monoclinic zinc scandium oxide (Zn$_{2}$Sc$_{2}$O$_{5}$) [Cc, No. 9]
functional: r2SCAN
total magnetic moment: 0.00 μB per formula unit

tetragonal URuAl$_{5}$ intermetallic [P4/mmm, No. 123]
functional: r2SCAN
remark: not the ground state
total magnetic moment: 2.40 μB per formula unit

monoclinic palladium lead silicide (Pd$_{16}$PbSi$_{15}$) [Cm, No. 8]
functional: r2SCAN
total magnetic moment: 0.00 μB per formula unit

tetragonal Li$_{2}$CdSiTe$_{4}$ [I$\bar{4}$2m, No. 121]
functional: HSE06
total magnetic moment: 0.00 μB per formula unit

monoclinic Nb$_{2}$O$_{2}$F$_{3}$ [C2/c, No. 15]
functional: r2SCAN
remark: the magnetic order is undecided
total magnetic moment: 0.00 μB per formula unit

orthorhombic lithium calcium boride (Li$_{2}$CaB$_{3}$) [Cmcm, No. 63]
functional: rev-vdW-DF2
total magnetic moment: 0.00 μB per formula unit

Li5CrCl8 [Cmmm]
functional: r²SCAN+U
total magnetic moment: 3.00 μB per formula unit

cubic InNbCu$_{4}$ intermetallic [F$\bar{4}$3m, No. 216]
functional: r²SCAN-L
remark: doubtful: a missing or small moment may come from starting with too little spin, or none
total magnetic moment: 0.00 μB per formula unit

orthorhombic barium manganese sulfide (BaMnS$_{3}$) [Pnma, No. 62]
functional: r2SCAN
total magnetic moment: 0.00 μB per formula unit

RuCuAl [Imma]
functional: PBEsol
total magnetic moment: 0.47 μB per formula unit

orthorhombic lanthanum copper nitride (La$_{2}$CuN$_{3}$) [Immm, No. 71]
functional: LDA
total magnetic moment: 0.22 μB per formula unit

tetragonal FePtNi$_{2}$ intermetallic [I$\bar{4}$m2, No. 119]
functional: HSE06
total magnetic moment: 5.53 μB per formula unit